Simulation summary

According to PBEsol, TiWO5 (space group Amm2) has a conventional cell volume of 181.2 Å³, a number of formula units Z of 2 and a volume per atom of 12.94 Å³.

According to PBE, TiSi2O6 (space group C2, no. 5) has a cell volume of 275.3 Å³, a number of atoms in the cell of 18 and a volume per atom of 15.29 Å³.